Calculated properties

We ran r²SCAN on BiPd$_{2}$La in No. 194 and found that its field gradient Vzz (La) is -1.95 ×10²¹ V/m², its field gradient's asymmetry (La) is 0.00, its quadrupole coupling size (La) is 9.71 MHz, its highest NQR line (La) is 2.08 MHz, its field gradient Vzz (Pd) is 2.18 ×10²¹ V/m² and its field gradient's asymmetry (Pd) is 0.00.
We ran r²SCAN on Hf$_{3}$Se$_{4}$ in No. 176 and found that its field gradient Vzz (Hf) is 9.14 ×10²¹ V/m², its field gradient's asymmetry (Hf) is 0.67, its quadrupole coupling size (Hf) is 745 MHz and its highest NQR line (Hf) is 152 MHz.
When NiCu2Al2 in C2/c is calculated with r²SCAN, the field gradient Vzz (Ni) is 2.78 ×10²¹ V/m², the field gradient's asymmetry (Ni) is 0.11, the quadrupole coupling size (Ni) is 10.9 MHz, the highest NQR line (Ni) is 5.45 MHz, the field gradient Vzz (Cu) is 2.22 ×10²¹ V/m² and the field gradient's asymmetry (Cu) is 0.64.
We ran r²SCAN on M'-TaErO$_{4}$ and found that its field gradient Vzz (Ta) is -30.4 ×10²¹ V/m², its field gradient's asymmetry (Ta) is 0.20, its quadrupole coupling size (Ta) is 2332 MHz and its highest NQR line (Ta) is 498 MHz.
When NaCdIn2 in Cmcm is calculated with r²SCAN, the field gradient Vzz (In) is -5.83 ×10²¹ V/m², the field gradient's asymmetry (In) is 0.06, the quadrupole coupling size (In) is 109 MHz and the highest NQR line (In) is 18.1 MHz.
When SrPt2AlSn in P4/nmm is calculated with r²SCAN, the field gradient Vzz (Sr) is 0.80 ×10²¹ V/m², the field gradient's asymmetry (Sr) is 0.00, the quadrupole coupling size (Sr) is 5.90 MHz, the highest NQR line (Sr) is 0.983 MHz, the field gradient Vzz (Al) is -0.06 ×10²¹ V/m² and the field gradient's asymmetry (Al) is 0.00.
When K2NaYF6 in Fm-3m is calculated with r²SCAN, the field gradient Vzz (K) is 0.00 ×10²¹ V/m², the field gradient Vzz (Na) is 0.00 ×10²¹ V/m², the field gradient Vzz (Y) is 0.00 ×10²¹ V/m², the field gradient Vzz (F) is -0.40 ×10²¹ V/m² and the field gradient's asymmetry (F) is 0.00.
When SrHfS3 in Pmc21 is calculated with r²SCAN, the field gradient Vzz (Sr) is 6.73 ×10²¹ V/m², the field gradient's asymmetry (Sr) is 0.76, the quadrupole coupling size (Sr) is 49.7 MHz, the highest NQR line (Sr) is 7.87 MHz, the field gradient Vzz (Hf) is 7.88 ×10²¹ V/m² and the field gradient's asymmetry (Hf) is 0.01.